Task: estimate the DFT-r2SCAN result for FeSi-type ruthenium monosilicide [P213, cubic].
Answer: unit cell volume 104.4 Å³ and number of atoms in the cell 8

Q: What does LDA+U give for Co1 Cs5 O2 Se1 [P4/mmm, tetragonal]?
A: The volume of the unit cell (9 atoms) is 295.6 Å³ and the volume per atom is 32.85 Å³.

Task: estimate the DFT-PBEsol result for Ga1 N3 Y2 [Cm, monoclinic].
Answer: conventional cell volume 363.8 Å³, number of atoms in the cell 24 and volume per atom 15.16 Å³

Task: estimate the r²SCAN+rVV10 result for Br1 Cl5 Fr2 Mn2 [Amm2, orthorhombic] (remark: not the ground state).
Answer: unit cell volume 587.0 Å³ and number of formula units Z 2

Q: What does DFT-PBEsol give for Mg1 Pb2 Se1 Te2 [I4/mmm, tetragonal]?
A: The volume of the unit cell (12 atoms) is 360.3 Å³.

Task: estimate the r²SCAN+rVV10 result for NH4Mo6S12·3NH3 [P1, triclinic].
Answer: unit cell volume 499.1 Å³ and number of atoms in the cell 35

Task: estimate the MACE-MPA-0 (machine-learned potential) result for HfZrO4 [R-3m].
Answer: unit cell volume (hexagonal axes) 200.9 Å³ and number of atoms in the cell 18

Task: estimate the SevenNet-l3i5 (machine-learned potential) result for wurtzite lithium chloride.
Answer: cell volume (4 atoms) 84.68 Å³ and volume per atom 21.17 Å³

Task: estimate the DFT-r2SCAN result for Co3 Zn5 [Cmmm, orthorhombic].
Answer: conventional cell volume 199.8 Å³ and number of formula units Z 2

Task: estimate the DFT-r2SCAN result for Pd2 Pt1 Ta1 [I4/mmm, tetragonal].
Answer: unit-cell volume 122.6 Å³, number of atoms in the cell 8 and volume per atom 15.33 Å³

Task: estimate the DFT-r2SCAN result for Cd3 Mg1 S6 Zn2 [P31m, trigonal].
Answer: unit cell volume 275.2 Å³, number of formula units Z 1 and volume per atom 22.93 Å³

Task: estimate the PET-MAD-S 1.6 (machine-learned potential) result for I6 In2 Rb1 Y1 [R3, rhombohedral].
Answer: unit cell volume (hexagonal axes, 30 atoms) 1436 Å³